Simulation summary

We ran r2SCAN+rVV10 on monolayer α-In2Se3 (octahedral In down) on ZrSiSe and found that its unrelaxed work of separation is 0.305 J/m², its spacing is 3.186 Å, its work function of the contact is 4.870 eV and its change of vacuum level on adding the sheet is -0.908 eV.

We ran r2SCAN+rVV10 on monolayer phosphorene on Nb(100) (remark: the sheet didn't stay whole) and found that its unrelaxed work of separation is 6.451 J/m², its spacing is 1.603 Å, its work function of the contact is 3.650 eV and its change of vacuum level on adding the sheet is 0.958 eV.

We ran r2SCAN+rVV10 on a Cu3Au(111) contact to ML arsenene and found that its unrelaxed work of separation is 1.119 J/m², its spacing is 2.335 Å, its work function of the contact is 4.917 eV and its change of vacuum level on adding the sheet is -0.561 eV.

When an AuAl2(111) contact to ML GaS is calculated with r2SCAN+rVV10, the unrelaxed work of separation is 0.324 J/m², the spacing is 2.92 Å, the work function of the contact is 4.40 eV and the change of vacuum level on adding the sheet is -0.262 eV.

When monolayer α-In2Se3 (tetrahedral In down) on Cu(100) is calculated with r2SCAN+rVV10, the unrelaxed work of separation is 0.775 J/m², the spacing is 2.348 Å, the work function of the contact is 4.667 eV and the change of vacuum level on adding the sheet is 0.921 eV.

When a Sb(0001) contact to ML HfSe2 is calculated with r2SCAN+rVV10, the unrelaxed work of separation is 0.248 J/m², the spacing is 3.40 Å, the work function of the contact is 4.34 eV and the change of vacuum level on adding the sheet is 0.614 eV.

We ran r2SCAN+rVV10 on a Mg(0001) contact to ML GaS and found that its unrelaxed work of separation is 0.204 J/m², its spacing is 3.64 Å, its work function of the contact is 3.91 eV and its change of vacuum level on adding the sheet is 0.0689 eV.

We ran r2SCAN+rVV10 on monolayer Bi2Te3 on VTe2 and found that its unrelaxed work of separation is 0.264 J/m², its spacing is 3.61 Å, its work function of the contact is 4.82 eV and its change of vacuum level on adding the sheet is -0.0108 eV.

We ran r2SCAN+rVV10 on a Ti(11-20) contact to ML HfSe2 (remark: the sheet didn't stay whole) and found that its unrelaxed work of separation is 2.712 J/m², its spacing is 1.708 Å, its work function of the contact is 3.254 eV and its change of vacuum level on adding the sheet is 1.549 eV.

When an In(001) contact to ML phosphorene is calculated with r2SCAN+rVV10, the unrelaxed work of separation is 0.450 J/m², the spacing is 3.15 Å, the work function of the contact is 4.05 eV and the change of vacuum level on adding the sheet is 0.295 eV.

When a Pd(110) contact to ML InSe is calculated with r2SCAN+rVV10, the unrelaxed work of separation is 1.37 J/m², the spacing is 1.95 Å and the work function of the contact is 4.80 eV.

When monolayer GaS on Au(111) is calculated with r2SCAN+rVV10, the unrelaxed work of separation is 0.465 J/m², the spacing is 2.96 Å, the work function of the contact is 5.18 eV and the change of vacuum level on adding the sheet is -0.776 eV.

We ran r2SCAN+rVV10 on monolayer PtTe2 on Td-WTe2 and found that its unrelaxed work of separation is 0.251 J/m², its spacing is 3.58 Å, its work function of the contact is 4.73 eV and its change of vacuum level on adding the sheet is 0.0548 eV.

We ran r2SCAN+rVV10 on a ZrSiSe contact to ML WSSe (Se side down) and found that its unrelaxed work of separation is 0.294 J/m², its spacing is 3.479 Å, its work function of the contact is 4.915 eV and its change of vacuum level on adding the sheet is 0.719 eV.

When a NiTe2 contact to ML GeS is calculated with r2SCAN+rVV10, the unrelaxed work of separation is 0.360 J/m², the spacing is 3.185 Å, the work function of the contact is 4.653 eV and the change of vacuum level on adding the sheet is -0.084 eV.

We ran r2SCAN+rVV10 on monolayer MoSe2 on Al(111) and found that its unrelaxed work of separation is 0.416 J/m², its spacing is 3.15 Å and its work function of the contact is 4.05 eV.

When a ZrN(100) contact to ML HfS2 is calculated with r2SCAN+rVV10, the unrelaxed work of separation is 1.77 J/m², the spacing is 2.68 Å, the work function of the contact is 2.15 eV and the change of vacuum level on adding the sheet is 2.83 eV.

We ran r2SCAN+rVV10 on an As(0001) contact to ML WSSe (S side down) and found that its unrelaxed work of separation is 0.268 J/m², its spacing is 3.371 Å, its work function of the contact is 4.350 eV and its change of vacuum level on adding the sheet is -0.665 eV.

When monolayer MoS2 on V(100) is calculated with r2SCAN+rVV10 (remark: the sheet didn't stay whole), the unrelaxed work of separation is 4.90 J/m², the spacing is 1.69 Å, the work function of the contact is 3.93 eV and the change of vacuum level on adding the sheet is 1.38 eV.

When a Ga(010) contact to ML SnS2 is calculated with r2SCAN+rVV10 (remark: the sheet didn't stay whole), the unrelaxed work of separation is 7.498 J/m², the spacing is 1.457 Å, the work function of the contact is 4.900 eV and the change of vacuum level on adding the sheet is 1.236 eV.

When an Al(110) contact to ML SnS2 is calculated with r2SCAN+rVV10 (remark: the sheet didn't stay whole), the unrelaxed work of separation is 7.406 J/m², the spacing is 1.168 Å, the work function of the contact is 4.143 eV and the change of vacuum level on adding the sheet is 2.080 eV.

We ran r2SCAN+rVV10 on monolayer MoSSe (S side down) on IrO2(110) and found that its unrelaxed work of separation is 0.449 J/m², its spacing is 2.294 Å, its work function of the contact is 6.061 eV and its change of vacuum level on adding the sheet is -1.200 eV.

We ran r2SCAN+rVV10 on a Hf(0001) contact to ML WSe2 and found that its unrelaxed work of separation is 1.321 J/m², its spacing is 2.516 Å, its work function of the contact is 4.577 eV and its change of vacuum level on adding the sheet is -0.369 eV.

When a V(110) contact to ML Bi2Te3 is calculated with r2SCAN+rVV10 (remark: the sheet didn't stay whole), the unrelaxed work of separation is 3.94 J/m², the spacing is 2.12 Å, the work function of the contact is 4.98 eV and the change of vacuum level on adding the sheet is -0.252 eV.

We ran r2SCAN+rVV10 on a Ni(111) contact to ML InSe and found that its unrelaxed work of separation is 1.035 J/m², its spacing is 2.226 Å, its work function of the contact is 5.036 eV and its change of vacuum level on adding the sheet is -0.512 eV.

We ran r2SCAN+rVV10 on an Ag(110) contact to ML MoSe2 and found that its unrelaxed work of separation is 0.782 J/m², its spacing is 2.59 Å and its work function of the contact is 4.15 eV.

When monolayer MoTe2 on Re(0001) is calculated with r2SCAN+rVV10, the unrelaxed work of separation is 1.33 J/m², the spacing is 2.65 Å, the work function of the contact is 5.18 eV and the change of vacuum level on adding the sheet is -0.953 eV.

We ran r2SCAN+rVV10 on a Sc(10-10) contact to ML SnS (remark: the sheet didn't stay whole) and found that its unrelaxed work of separation is 4.399 J/m², its work function of the contact is 3.655 eV and its change of vacuum level on adding the sheet is 0.366 eV.

We ran r2SCAN+rVV10 on monolayer SnS2 on Ti(10-10) (remark: the sheet didn't stay whole) and found that its unrelaxed work of separation is 10.349 J/m², its spacing is 0.809 Å, its work function of the contact is 3.847 eV and its change of vacuum level on adding the sheet is 1.196 eV.

When a Re(10-10) contact to ML α-In2Se3 (tetrahedral In down) is calculated with r2SCAN+rVV10 (remark: the sheet didn't stay whole), the unrelaxed work of separation is 4.60 J/m², the spacing is 1.80 Å, the work function of the contact is 4.82 eV and the change of vacuum level on adding the sheet is 0.293 eV.

We ran r2SCAN+rVV10 on monolayer ZrSe3 on Au(100) (remark: the sheet didn't stay whole) and found that its unrelaxed work of separation is 1.06 J/m², its spacing is 2.57 Å, its work function of the contact is 5.16 eV and its change of vacuum level on adding the sheet is -0.0690 eV.

When monolayer InSe on NiAl(110) is calculated with r2SCAN+rVV10, the unrelaxed work of separation is 0.380 J/m², the spacing is 3.055 Å, the work function of the contact is 4.865 eV and the change of vacuum level on adding the sheet is -0.253 eV.